Simulation summary

compound & symmetry & case & theory & density of states within about 0.2 eV of the Fermi energy [states/eV per atom] \\
\hline
Ga$_3$AlN$_3$As & Cm & cell parameters taken from AlGa$_3$N$_3$P & DFT (r2SCAN) & 0.048 \\